Simulation summary

Crystal; Space group; Method; Remark; Result
PbAcO; P4/nmm; r²SCAN+rVV10; -; "cell volume V 155.6 Å³; number of formula units Z 2"
BaSrCaFeO₅; Imm2; DFT (r2SCAN); doubtful; "unit cell volume 254.1 Å³; number of formula units Z 2"
paraelectric BaAl₂O₄; -; DFT (r2SCAN); -; unit-cell volume (Z = 2) 208.5 Å³
Fe₂Co₃Ga; P3̄m1; DFT (PBEsol); -; volume of the unit cell (12 atoms) 133.7 Å³
Ca4Bi9CdSbO30; P3; HSEsol; -; "cell volume 631.8 Å³; number of formula units Z 1"
NbTi3Si4; Pm; vdW-DF-cx; -; cell volume V (Z = 1) 119.2 Å³
VFe; Pm3̄m; DFT (PBEsol); -; "cell volume 22.86 Å³; number of formula units Z 1"
CuMg4O5; C2/m; r²SCAN+U; -; unit-cell volume (Z = 2) 187.8 Å³